First-principles data

non-crystalline O0.4545Si0.3636N0.1818, Hf_Si, site average
functional: hybrid DFT (HSE06)
remark: this method missed its lab check in oxides; a learned potential made the glass; HSE06 spreads holes too much in silica
E_vert(-1→0) referenced to the valence band maximum: 3.10 eV
energy separation from the vertical -1 → 0 level up to the conduction band edge: 2.43 eV

non-crystalline N-Si (42.9 at.% Si, balance N), Zn_Si, site average
functional: hybrid DFT (HSE06)
remark: this method missed its lab check in oxides; a learned potential made the glass; only 1 of 6 sites gave a value
E_vert(0→-1) referenced to the valence band maximum: 1.22 eV
energy separation from the vertical 0 → -1 level up to the conduction band edge: 2.69 eV

non-crystalline O0.6La0.2Al0.2, Ag_i, site average
functional: hybrid DFT (HSE06)
remark: this method missed its lab check; a learned potential made the glass; only 3 of 6 sites gave a value
E_vert(+1→+2) referenced to the valence band maximum: -0.18 eV
energy separation from the vertical +1 → +2 level up to the conduction band edge: 5.48 eV
E_vert(+1→0) referenced to the valence band maximum: 5.23 eV
energy separation from the vertical +1 → 0 level up to the conduction band edge: 0.00 eV

non-crystalline O0.6667Zr0.3333, N_i, site average
functional: hybrid DFT (HSE06)
remark: this method missed its lab check; a learned potential made the glass
E_vert(0→+1) referenced to the valence band maximum: 0.81 eV
energy separation from the vertical 0 → +1 level up to the conduction band edge: 4.40 eV
E_vert(0→-1) referenced to the valence band maximum: 4.54 eV
energy separation from the vertical 0 → -1 level up to the conduction band edge: 0.67 eV
E_vert(-1→0) referenced to the valence band maximum: 0.88 eV
energy separation from the vertical -1 → 0 level up to the conduction band edge: 4.32 eV

non-crystalline O0.6667Si0.3333, Se_Si, site average
functional: hybrid DFT (HSE06)
remark: this method missed its lab check; a learned potential made the glass; HSE06 spreads holes too much in silica
E_vert(-1→0) referenced to the valence band maximum: 3.14 eV
energy separation from the vertical -1 → 0 level up to the conduction band edge: 4.35 eV

non-crystalline O0.6667Zr0.1667Si0.1667, O_i, site average
functional: hybrid DFT (HSE06)
remark: this method missed its lab check; a learned potential made the glass; only 1 of 6 sites gave a value
E_vert(0→+1) referenced to the valence band maximum: -0.16 eV
energy separation from the vertical 0 → +1 level up to the conduction band edge: 5.77 eV
E_vert(-1→0) referenced to the valence band maximum: 0.06 eV
energy separation from the vertical -1 → 0 level up to the conduction band edge: 5.59 eV

non-crystalline O0.6667Hf0.3333, Se_O, site average
functional: hybrid DFT (HSE06)
remark: this method missed its lab check; a learned potential made the glass
E_vert(0→+1) referenced to the valence band maximum: 0.62 eV
energy separation from the vertical 0 → +1 level up to the conduction band edge: 4.99 eV
E_vert(-1→0) referenced to the valence band maximum: 4.09 eV
energy separation from the vertical -1 → 0 level up to the conduction band edge: 1.59 eV

amorphous Ga2O3, Ta on Ga's site, mean over sites
functional: hybrid DFT (HSE06)
remark: this method missed its lab check; a learned potential made the glass
E_vert(+1→+2) referenced to the valence band maximum: 2.70 eV
energy separation from the vertical +1 → +2 level up to the conduction band edge: 1.05 eV
E_vert(0→+1) referenced to the valence band maximum: 1.79 eV
energy separation from the vertical 0 → +1 level up to the conduction band edge: 1.93 eV

non-crystalline O0.6667Ge0.3333, Nb_Ge, site average
functional: hybrid DFT (HSE06)
remark: this method missed its lab check; a learned potential made the glass; only 2 of 6 sites gave a value
E_vert(+1→0) referenced to the valence band maximum: 5.37 eV
energy separation from the vertical +1 → 0 level up to the conduction band edge: -0.20 eV

non-crystalline O0.5714In0.1429Ga0.1429Zn0.1429, Ru_In, site average
functional: hybrid DFT (HSE06)
remark: this method missed its lab check; a learned potential made the glass; only 2 of 6 sites gave a value
E_vert(+2→+3) referenced to the valence band maximum: -0.66 eV
energy separation from the vertical +2 → +3 level up to the conduction band edge: 3.35 eV

non-crystalline O0.625Al0.25Hf0.125, Sb_Hf, site average
functional: hybrid DFT (HSE06)
remark: this method missed its lab check; a learned potential made the glass
E_vert(-1→0) referenced to the valence band maximum: 1.08 eV
energy separation from the vertical -1 → 0 level up to the conduction band edge: 4.65 eV

amorphous HfSiO4, Lu on Hf's site, mean over sites
functional: hybrid DFT (HSE06)
remark: this method missed its lab check; a learned potential made the glass; only 3 of 6 sites gave a value
E_vert(0→-1) referenced to the valence band maximum: 2.67 eV
energy separation from the vertical 0 → -1 level up to the conduction band edge: 3.27 eV

non-crystalline O0.75W0.25, Nb_W, site average
functional: hybrid DFT (HSE06)
remark: this method missed its lab check; a learned potential made the glass
E_vert(0→-1) referenced to the valence band maximum: 3.24 eV
energy separation from the vertical 0 → -1 level up to the conduction band edge: 0.52 eV

amorphous TiO2, Ag on Ti's site, mean over sites
functional: hybrid DFT (HSE06)
remark: this method missed its lab check; a learned potential made the glass
E_vert(0→-1) referenced to the valence band maximum: 2.92 eV
energy separation from the vertical 0 → -1 level up to the conduction band edge: 1.32 eV
E_vert(-1→0) referenced to the valence band maximum: 0.24 eV
energy separation from the vertical -1 → 0 level up to the conduction band edge: 4.01 eV
E_vert(-1→-2) referenced to the valence band maximum: 3.10 eV
energy separation from the vertical -1 → -2 level up to the conduction band edge: 1.13 eV

amorphous Hf2Si2O5N2, Ru on Hf's site, mean over sites
functional: hybrid DFT (HSE06)
remark: this method missed its lab check in oxides; a learned potential made the glass
E_vert(-1→-2) referenced to the valence band maximum: 4.00 eV
energy separation from the vertical -1 → -2 level up to the conduction band edge: 0.38 eV
E_vert(-2→-1) referenced to the valence band maximum: 1.89 eV
energy separation from the vertical -2 → -1 level up to the conduction band edge: 2.49 eV

amorphous Y2O3, Yb on Y's site, mean over sites
functional: hybrid DFT (HSE06)
remark: this method missed its lab check; a learned potential made the glass; only 3 of 6 sites gave a value
E_vert(+1→0) referenced to the valence band maximum: 2.06 eV
energy separation from the vertical +1 → 0 level up to the conduction band edge: 3.25 eV